| Compound | Symmetry | Theory | Electron–phonon coupling constant times mean square phonon energy in r2SCAN [meV²] | Logarithmic moment ω_log of the Eliashberg spectral function at the r2SCAN level [meV] |
|---|---|---|---|---|
| Hf5Ga2C3 | R-3m | r2SCAN | 235 | 15.1 |
| Cu6Zn2Ge | P-1 | r2SCAN | 84 | 13.4 |